First-principles data

## Mg2HgCdS4 (Pmm2), temperature: 300
r2SCAN meta-GGA results
lattice thermal conductivity along the most conductive direction at 300 K (BTE, r2SCAN): 4.27 W/mK
direction-averaged phonon thermal conductivity of the isotopically pure crystal at 300 K from the Boltzmann transport equation with r2SCAN: 3.39 W/mK
fractional four-phonon contribution to the inverse lifetime of heat-carrying phonons at 300 K from Boltzmann transport theory at the r2SCAN level: 21.7 %
phonon MFP at 50% of cumulative κL at 300 K from the Boltzmann transport equation with r2SCAN: 14.7 nm
κph,a (300 K, r2SCAN BTE): 4.27 W/mK
r2SCAN lattice thermal conductivity κL in the b direction at 300 K from the phonon Boltzmann equation: 4.07 W/mK

## ordered Ga0.5Al0.5Sb (No. 115), temperature: 300
r2SCAN+rVV10 results
lattice thermal conductivity along the most conductive direction at 300 K (BTE, r2SCAN): 43.16 W/mK
direction-averaged phonon thermal conductivity of the isotopically pure crystal at 300 K from the Boltzmann transport equation with r2SCAN: 42.62 W/mK
fractional four-phonon contribution to the inverse lifetime of heat-carrying phonons at 300 K from Boltzmann transport theory at the r2SCAN level: 21.4 %
phonon MFP at 50% of cumulative κL at 300 K from the Boltzmann transport equation with r2SCAN: 1074.4 nm
κph,a (300 K, r2SCAN BTE): 43.16 W/mK
r2SCAN lattice thermal conductivity κL in the b direction at 300 K from the phonon Boltzmann equation: 43.16 W/mK